KIn2I3 [I4/mmm] | r2SCAN+rVV10 | volume of the unit cell (12 atoms): 498.6 Å³
α-beryllium dichloride [Ibam] | MS2 | volume of the unit cell: 304.6 Å³ | number of formula units Z: 4
KCd2AlS4 [I-42m] | DFT (r2SCAN) | volume of the unit cell (16 atoms): 391.6 Å³
NaAgCdS2 [P3m1] | PET-OMat-S (machine-learned potential) | volume of the unit cell: 113.1 Å³ | number of atoms in the cell: 5
ZrTi2Al [Amm2] | DFT (r2SCAN) | volume of the unit cell (Z = 4): 291.5 Å³
FeRuAlSi [F-43m] | DFT (r2SCAN) | volume of the unit cell: 188.8 Å³ | number of formula units Z: 4
LiSi2BO6 [Ibam] | DFT (r2SCAN) | volume of the unit cell (Z = 4): 453.6 Å³
dimagnesium tricarbide [C2/m] | DFT (PBEsol) | volume of the unit cell: 107.7 Å³ | number of formula units Z: 2
AgIn2GaTe3Se2 [P1] | r2SCAN+rVV10 | volume of the unit cell (9 atoms): 273.7 Å³
YAgGa2Al [F222] | DFT (r2SCAN) | volume of the unit cell (Z = 4): 378.6 Å³
NbAu2Ag [P4/mmm] | PET-OMAD-S (machine-learned potential) | volume of the unit cell: 67.42 Å³ | number of formula units Z: 1
MgSnN2 [Fd-3m] | r2SCAN+rVV10 | volume of the unit cell: 712.3 Å³ | number of formula units Z: 16
Ta3MoC4 [Pm-3m] | PET-OMat-S (machine-learned potential) | volume of the unit cell: 88.22 Å³ | number of atoms in the cell: 8 | volume per atom: 11.03 Å³
Al3GaGeSb2Te [Cm] | hybrid DFT (HSE06) | volume of the unit cell: 449.1 Å³ | number of atoms in the cell: 16 | volume per atom: 28.07 Å³
LaMg2Ni9 [R-3m] | DFT (r2SCAN) | volume of the unit cell (hexagonal axes): 482.4 Å³ | number of atoms in the cell: 36
Cs2MgI4 [I4/mmm] | r2SCAN+rVV10 | volume of the unit cell: 629.9 Å³ | number of atoms in the cell: 14
rock-salt lithium fluoride | r2SCAN+rVV10 | volume of the unit cell (8 atoms): 62.72 Å³ | volume per atom: 7.840 Å³
K2Pb2Si2O9 [Cmcm] | DFT (r2SCAN) | volume of the unit cell (Z = 4): 880.8 Å³
ZnMo2O4 [Fd-3m] | r2SCAN+U | volume of the unit cell (Z = 8): 673.1 Å³ | volume per atom: 12.02 Å³
Na2Ni3O5 [P-1] | r2SCAN+U | volume of the unit cell: 586.8 Å³ | number of atoms in the cell: 60
CsCd4Bi3 [P4/mmm] | PET-MAD-S 1.6 (machine-learned potential) | volume of the unit cell (8 atoms): 272.4 Å³
SrAu3Al4 [P4/mmm] | DFT (r2SCAN) | volume of the unit cell: 160.8 Å³ | number of formula units Z: 1
PtZnSn [F-43m] | DFT (r2SCAN) | volume of the unit cell (Z = 4): 234.2 Å³
SrPbTi2O6 [Fm-3m] | r2SCAN+rVV10 | volume of the unit cell (Z = 4): 480.9 Å³
MgHg2ZnTe4 [Pmm2] | MACE-MPA-0 (machine-learned potential) | volume of the unit cell: 276.8 Å³ | number of formula units Z: 1 | volume per atom: 34.60 Å³
SrCr3Si [P21/m] | DFT (r2SCAN) | volume of the unit cell: 772.8 Å³ | number of atoms in the cell: 40
C14H4Se12 [P-1] | rVV10 | volume of the unit cell: 519.4 Å³ | number of formula units Z: 1 | volume per atom: 17.31 Å³
Ra3BiO3Br3 [R3m] | r2SCAN+rVV10 | volume of the unit cell (hexagonal axes): 910.2 Å³ | number of formula units Z: 3
LiAu3 [Fmmm] | DFT (PBE) | volume of the unit cell (Z = 4): 272.5 Å³ | volume per atom: 17.03 Å³
Lu4Mn5Fe3 [P63/mmc] | DFT (PBE) | volume of the unit cell (24 atoms): 365.5 Å³ | volume per atom: 15.23 Å³
BPH6 [R3] | r2SCAN+rVV10 | volume of the unit cell (hexagonal axes): 225.8 Å³ | number of atoms in the cell: 24 | volume per atom: 9.410 Å³
ditantalum pentoxide [Pmm2] | MACE-MPA-0 (machine-learned potential) (remark: doubtful) | volume of the unit cell (14 atoms): 178.9 Å³